| compound | functional | hole barrier from the film into the substrate [eV] | electron barrier from the substrate into the film [eV] |
|---|---|---|---|
| hexagonal CdSe(101̄0)/MgWO₄(111̄) interface | r2SCAN+rVV10 with HSE06 band edges | 2.75 | -0.61 |